DFT results

We ran GGA-PBEsol on YH in P-3m1, trigonal and found that its magnetic moment per atom is 0.00 μB per atom.
We ran r²SCAN on AlZn2Ti2Li in P4/mmm, tetragonal and found that its magnetic moment per atom is 0.00 μB per atom.
When WMoCl6 in C2 is calculated with r²SCAN+U+rVV10, the magnetic moment per atom is 0.00 μB per atom.
We ran GGA-PBE on IrOsLaB2 in Fdd2, orthorhombic and found that its magnetic moment per atom is 0.00 μB per atom.
When La2PBr2 in P-3m1, trigonal is calculated with optB86b-vdW, the magnetic moment per atom is 0.00 μB per atom.
When CrNiRh in P21/m is calculated with r²SCAN, the magnetic moment per atom is 0.00 μB per atom.
When InRbO2 in R-3m, rhombohedral is calculated with HSE06, the magnetic moment per atom is 0.00 μB per atom.
When CaZn2Si2 in I4/mmm is calculated with r²SCAN, the magnetic moment per atom is 0.00 μB per atom.
We ran r²SCAN on Y2RbH6 in I4/mmm, tetragonal and found that its magnetic moment per atom is 0.00 μB per atom.
We ran r²SCAN+U on CrOF3 in Cm, monoclinic and found that its magnetic moment per atom is 0.20 μB per atom.
When Cs3BAs2 in P21/c, monoclinic is calculated with r²SCAN+rVV10, the magnetic moment per atom is 0.00 μB per atom.
When Sn2Sb2Te2Se3 in P-3m1 is calculated with r²SCAN+rVV10, the magnetic moment per atom is 0.00 μB per atom.
When IrTlCs2Cl6 in Fm-3m, cubic is calculated with GGA-PBEsol, the magnetic moment per atom is 0.00 μB per atom.
When YSbO2S in P2/c is calculated with GGA-PBE, the magnetic moment per atom is 0.00 μB per atom.
We ran r²SCAN+D3 on LiAlTe2 in P3m1 and found that its magnetic moment per atom is 0.00 μB per atom.
We ran r²SCAN+rVV10 on PtMg6O8 in Fm-3m, cubic and found that its magnetic moment per atom is 0.00 μB per atom.